Simulation summary

formula; space group; case; method; result
BaHfOS₂; P4/mmm; p-type carriers; HSE06 with spin–orbit coupling; "Seebeck coefficient at 600 K (doping 1e+18 per cm³) 630 μV/K; Seebeck coefficient at 600 K (doping 1e+19 per cm³) 435 μV/K; Seebeck coefficient at 600 K (doping 1e+21 per cm³) 138 μV/K"
Cd₄S₂SeTe; I4̄2m; conduction electrons; HSE06 with spin–orbit coupling; "Seebeck coefficient at 600 K (doping 1e+18 per cm³) -331 μV/K; Seebeck coefficient at 600 K (doping 1e+19 per cm³) -152 μV/K; Seebeck coefficient at 600 K (doping 1e+20 per cm³) -47 μV/K"
double perovskite Ba₂O₆ScTa; -; conduction electrons; r2SCAN with spin–orbit coupling; "Seebeck coefficient at 600 K (doping 1e+18 per cm³) -660 μV/K; Seebeck coefficient at 600 K (doping 1e+19 per cm³) -462 μV/K; Seebeck coefficient at 600 K (doping 1e+20 per cm³) -273 μV/K; Seebeck coefficient at 600 K (doping 1e+21 per cm³) -122 μV/K"
AuI₃Rb; C2/m; p-type carriers; HSE06 with spin–orbit coupling; "Seebeck coefficient at 600 K (doping 1e+18 per cm³) 603 μV/K; Seebeck coefficient at 600 K (doping 1e+19 per cm³) 411 μV/K; Seebeck coefficient at 600 K (doping 1e+20 per cm³) 222 μV/K; Seebeck coefficient at 600 K (doping 1e+21 per cm³) 65 μV/K"